Simulation summary

ZrNI/MoSi₂N₄ bilayer / r2SCAN+rVV10 / interface binding energy 17.64 meV/Å² / interface spacing 3.484 Å / interfacial dipole step ΔV 0.077 eV